Computed values

With r²SCAN with spin–orbit coupling, we obtain for conduction electrons in LuCuO₂ (P6₃/mmc, hexagonal) a highest power factor over relaxation time (with a coefficient of at least 100 microvolt per K, 300 K) of 3.5 ×10¹⁰ W/(m K² s).
With HSE06, we obtain for Nb on Ge's site in amorphous GeO2 (mean over sites) (remark: this method missed its lab check; a learned potential made the glass) a vertical level above valence band (charge 0 to +1) of 3.16 eV, a vertical level below conduction band (charge 0 to +1) of 2.06 eV, a vertical level above valence band (charge -1 to 0) of 3.00 eV and a vertical level below conduction band (charge -1 to 0) of 2.23 eV.
With HSE06, we obtain for the Zn₂In₃ (100) surface (P4/mbm, tetragonal) (10.8-Å-thick slab) (remark: doubtful: it includes the strain energy of another functional's geometry) a surface energy of 0.5 J/m2.
With HSE06, we obtain for Ta3ZrVN5 (P3m1) a calculated band gap of 0.0 eV.
With r²SCAN+rVV10, we obtain for Na₃Ba₂SrAs₂P (Amm2, orthorhombic) a mean Bader charge (Na) of 0.77 e, a mean Bader charge (Ba) of 1.23 e, a mean Bader charge (Sr) of 1.38 e, a mean Bader charge (As) of -2.02 e and a mean Bader charge (P) of -2.12 e.
With r²SCAN, we obtain for TaCr₂N (Cmmm, orthorhombic) a volume of 12 Å³/atom.
Calculations on Ca₂Pt₃O₈ (C2/m, monoclinic) with r²SCAN yield an elastic constant (C44) of 51.6 GPa, an elastic constant (C55) of 44.7 GPa, an elastic constant (C66) of 26.7 GPa, an elastic constant (C15) of -5.6 GPa, an elastic constant (C25) of -11.0 GPa and an elastic constant (C35) of -19.2 GPa.
With r²SCAN, we obtain for the (100) surface of SmCu2Sn2 (P4/nmm) (ending in SmCu2Sn2 over SmCu2Sn2) a surface energy of 1.0 J/m2.
Calculations on Ti3WAl4 (C2/m) with PET-OMAD-S (machine-learned potential) yield an energy of formation of -0.3 eV/atom.
Calculations on HfSn₃S₃Se₅ (P3m1, trigonal) (+1.5% axial strain in the [112̄0] direction) with r²SCAN+D3(BJ) yield a lowest optical phonon at the zone centre (negative if imaginary) of 14.32 cm⁻¹.
With MS-B86bl, we obtain for NaCaIrH₆ (P4/nmm, tetragonal) a volume of 11 Å³/atom.
Calculations on GeN₂ (Pa3̄, cubic) (using the SiN₂ cell parameters) with PET-OMAD-S (machine-learned potential) yield a lowest optical phonon at the zone centre (negative if imaginary) of 245.6 cm⁻¹.
Calculations on Ta2IrAl5 (C2/m) (+2.4% uniaxial strain along [010]) with HSE06 yield a volume of 16 Å³/atom.
With LAK, we obtain for MgAu₃B (Pm3̄m, cubic) a volume of 18 Å³/atom.
With r²SCAN, we obtain for Sr₂Ni₂Ir (Immm, orthorhombic) an absorption of a small sphere in water (400 to 700 nm) of 17 μm²/μm³ and an absorption of a small sphere in water (700 to 1350 nm) of 5.3 μm²/μm³.
Calculations on La₅Ni₂Bi (I4/mcm, tetragonal) with r²SCAN yield a resistivity times mean free path along worst axis of 35.2 ×10⁻¹⁶ Ω m² and a spin polarisation of current of 2 %.
Calculations on La3Au4Ge4 (C2/m) with r²SCAN yield a states at Fermi level with spin-orbit coupling of 0.33 per eV per atom.
Calculations on Hf₂Ir₂Sn (P4/mbm, tetragonal) with r²SCAN yield a states at the Fermi level of 0.15 per eV per atom.
Calculations on RbCoAlCl₆ (C2, monoclinic) with HSE06 yield a sizes of the largest moments within atomic spheres (Co) of 2.68 μB.
Calculations on Sr₄Ir₂In₃ (C2/m, monoclinic) with r²SCAN yield an electrons per atom (filled shells, Ir 5d) of 8.4, a band centre from the Fermi level (filled shells, Ir 5d) of -2.03 eV, an electrons per atom (filled shells, In 5s) of 1.5, a band centre from the Fermi level (filled shells, In 5s) of -5.52 eV, an electrons per atom (filled shells, In 5p) of 2.5 and a band centre from the Fermi level (filled shells, In 5p) of -2.17 eV.
With r²SCAN, we obtain for YPd₅Si (P4/mmm, tetragonal) a mean Bader basin volume (Y) of 13.1 Å³, a mean Bader basin volume (Pd) of 18.1 Å³ and a mean Bader basin volume (Si) of 10.3 Å³.
As measured, undoped MoO3 (orthorhombic layer structure, Pbnm, Pnma) has a band gap of 3.05 eV (298 K). With PBEsol, we obtain for Cl substituting for O (next to 1 Mo) in MoO3 (Pnna) (1 in 24) a calculated widest gap near the Fermi level of 1.279 eV and a calculated gap between filled and empty levels of 0.000 eV.
Calculations on SrIn2NpCl8 (P2/m) with r²SCAN+rVV10 yield a sizes of spin moments (with spin-orbit coupling, Np) of 3.39 μB and a net spin moment (with spin-orbit coupling) of 3.02 μB per formula unit.
Calculations on the Ba₂PtIn₂As₃ (101̄0) surface (P6̄m2, hexagonal) with r²SCAN+rVV10 yield a surface energy of 0.9 J/m2.